{"compound": "YNiRu2Ga4", "space_group": "R-3m", "method": "r2SCAN", "bulk elastic modulus [GPa]": 130}
{"compound": "Au2ZnGa3", "space_group": "P42/mcm, No. 132", "method": "PET-OMAD-S (machine-learned potential)", "bulk elastic modulus [GPa]": 86}
{"compound": "LiLa3SnS7", "space_group": "P63", "method": "r2SCAN", "bulk elastic modulus [GPa]": 56}
{"compound": "Sc3CdN", "space_group": "Pm-3m, No. 221", "method": "r2SCAN", "bulk elastic modulus [GPa]": 111}
{"compound": "CoSn-type NiIn", "method": "r2SCAN", "bulk elastic modulus [GPa]": 118}
{"compound": "Fe5Ni6Ge", "space_group": "Immm, No. 71", "method": "r2SCAN", "bulk elastic modulus [GPa]": 183}
{"compound": "Bi5S7", "space_group": "C2/m, No. 12", "method": "r²SCAN+rVV10", "bulk elastic modulus [GPa]": 44}
{"compound": "Ba3Bi2F", "space_group": "Cmcm", "method": "r²SCAN+rVV10", "bulk elastic modulus [GPa]": 34}
{"compound": "As2S3", "space_group": "Pmn21, No. 31", "method": "r²SCAN+rVV10", "bulk elastic modulus [GPa]": 18, "experiment": "As2S3 (amorphous): bulk modulus = 13 GPa"}
{"compound": "CuAu2PS4", "space_group": "P1, No. 1", "method": "r2SCAN", "bulk elastic modulus [GPa]": 31}
{"compound": "ErSeI", "space_group": "Pmmn, No. 59", "method": "r²SCAN+rVV10", "bulk elastic modulus [GPa]": 22}
{"compound": "Ba3Ta2O7", "space_group": "I4/mmm, No. 139", "method": "r2SCAN", "bulk elastic modulus [GPa]": 148}